r²SCAN+rVV10 gives BaHfS3 (Pm-3m) an elastic modulus c11 of 172 GPa, an elastic modulus c12 of 39.8 GPa and an elastic modulus c44 of 39.3 GPa.
r²SCAN+U predicts that Mg3FeSi2O8 (Pmc21, No. 26) has an elastic modulus c11 of 249 GPa, an elastic modulus c12 of 79.0 GPa, an elastic modulus c13 of 82.6 GPa, an elastic modulus c22 of 313 GPa, an elastic modulus c23 of 77.8 GPa and an elastic modulus c33 of 192 GPa.
r2SCAN gives Cr2Pd4Au3 (C2/m, No. 12) an elastic modulus c46 of -0.4 GPa.
r2SCAN gives Hf2AlGe3 (Amm2, No. 38) an elastic modulus c11 of 237 GPa, an elastic modulus c12 of 107 GPa, an elastic modulus c13 of 65.8 GPa, an elastic modulus c22 of 231 GPa, an elastic modulus c23 of 60.9 GPa and an elastic modulus c33 of 179 GPa.
r2SCAN gives Ni8ZnP2 (P-1, No. 2) an elastic modulus c24 of -1.5 GPa, an elastic modulus c25 of -10.9 GPa, an elastic modulus c26 of 11.9 GPa, an elastic modulus c34 of 11.3 GPa, an elastic modulus c35 of 14.8 GPa and an elastic modulus c36 of -0.6 GPa.
r2SCAN predicts that ScRu6Al5 (Immm, No. 71) has an elastic modulus c11 of 339 GPa, an elastic modulus c12 of 151 GPa, an elastic modulus c13 of 120 GPa, an elastic modulus c22 of 318 GPa, an elastic modulus c23 of 152 GPa and an elastic modulus c33 of 345 GPa.
r2SCAN predicts that PbBe2(PO4)2 (P21/c, No. 14) has an elastic modulus c46 of -5.5 GPa.
r2SCAN gives BaCeO3 (Pnma, No. 62) an elastic modulus c44 of 51.0 GPa, an elastic modulus c55 of 51.2 GPa and an elastic modulus c66 of 51.0 GPa.